Computed values

| formula | space group | theory | energy separation between the two highest valence bands [eV] |
|---|---|---|---|
| RbPoO2(OH) | P-1 | DFT (r2SCAN) | 0.37 |
| protactinium pentoxide | C2/c | DFT (r2SCAN) | 0.41 |
| H$_{2}$I$_{3}$Sc | P6$_{3}$/mmc | r2SCAN+rVV10 | 0.34 |
| ordoñezite (zinc antimonate) | - | DFT (r2SCAN) | 0.00 |
| Cs$_{3}$ErSc$_{2}$Te$_{6}$ | C2/m | r2SCAN+rVV10 | 0.00 |
| Br$_{2}$Cl$_{2}$HgTl$_{2}$ | C2/m | r2SCAN+rVV10 | 0.24 |
| HoSbO4 | P21/c | DFT (r2SCAN) | 0.00 |
| C$_{2}$O$_{6}$PbRb$_{2}$ | R-3m | DFT (r2SCAN) | 0.00 |